First-principles data

Q: What does r²SCAN, quasi-harmonic to first order, at constant pressure, with the electrons' part, if any give for NdBO₃ (Pnma, #62)?
A: The Cp(300 K) from r2SCAN is 84.5 J/(mol K).

Q: What does PBEsol+DMFT give for Mn2Ga2AlIn (Cm)?
A: The Sommerfeld coefficient γ is 65.76 mJ/(mol K²).

Task: estimate the DFT-r2SCAN result for Mn2Ni9Zn (P4/mmm).
Answer: E_above_hull 9 meV atom⁻¹, cohesion energy 4.32 eV atom⁻¹, DOS at EF 0.55 per eV per atom, γ_bare 15.6 mJ/(mol K²) and D_calc 8.77 g/cc

Q: What does PBEsol+DMFT give for the (11-20) face of CoCu₂Al₃ (P3m1, #156) (film thickness 4.1 Å)?
A: The Sommerfeld coefficient γ is 32.346 mJ/(mol K²).

Task: estimate the PBEsol+DMFT result for PtNi₇B₄ (Cmm2, #35).
Answer: Sommerfeld coefficient γ 22.20 mJ/(mol K²)

Q: What does PBEsol+DMFT give for HfVSe2S2 (P-3m1) (2 + 2 superlattice)?
A: The Sommerfeld coefficient γ is 45.972 mJ/(mol K²).

Task: estimate the PBEsol+DMFT result for Sn₃VS₂Se₆ (P3m1, #156).
Answer: Sommerfeld coefficient γ 80.06 mJ/(mol K²)

Task: estimate the DFT-r2SCAN result for Fe₂CuGe₂ (Pmma, #51).
Answer: phonon entropy at 50 K 12.0 J/(mol K), phonon entropy at 100 K 47.5 J/(mol K), phonon entropy at 200 K 111.5 J/(mol K), phonon entropy at 298 K 156.0 J/(mol K), phonon entropy at 600 K 240.0 J/(mol K) and phonon entropy at 1000 K 303.0 J/(mol K)

Task: estimate the DFT-r2SCAN result for Dy₂Rh₃Ge₅ (Ibam, #72).
Answer: E_above_hull 0.0 meV atom⁻¹, DOS at EF 0.45 per eV per atom, γ_bare 10.6 mJ/(mol K²) and D_calc 9.39 g/cc

Q: What does DFT-PBEsol give for AlB₄P₄Sb (Imm2, #44)?
A: The lowest optical phonon frequency at Γ (imaginary shown as negative) is 106.6 cm⁻¹, the orientation-averaged linear thermal expansion coefficient αL(300 K) is 2.307 ×10⁻⁶ K⁻¹, the Grüneisen parameter at 300 K is 0.448, the Cp at 300 K is 173.5 J/(mol K) and the entropy S at T = 298.15 K is 158.7 J/(mol K).

Q: What does r²SCAN+rVV10 give for SrAg2AlSe4 (I222)?
A: The E_above_hull is 27 meV atom⁻¹, the cohesion energy is 3.82 eV atom⁻¹, the DOS at EF is 0.34 per eV per atom, the γ_bare is 6.48 mJ/(mol K²) and the D_calc is 5.54 g/cc.

Q: What does PBEsol+DMFT give for TiIrRhIn (I-4m2, #119)?
A: The Sommerfeld coefficient γ is 3.056 mJ/(mol K²).